First-principles data

KO12P4Rh [C2/m, no. 12] | r²SCAN | volume of the unit cell (Z = 4) 1054 Å³
Au2S [Pn-3m] | PET-OMAD-S+D3(BJ) (machine-learned potential) | volume of the unit cell 138.9 Å³ | number of formula units Z 2
ZrHf2TiSi4 (zirconium hafnium titanium silicide) [Pmm2, no. 25] | GGA-PBE | volume of the unit cell 137.7 Å³ | number of formula units Z 1
intermetallic SrAu3Zn [I4mm, no. 107] | r²SCAN | volume of the unit cell 221.1 Å³ | number of formula units Z 2